formula  symmetry  functional  calculated energy band gap [eV]
Cu2CdSe4  I41/a  vdW-DF-cx  0.00
F8LiNaY2  No. 63  DFT (r2SCAN)  8.23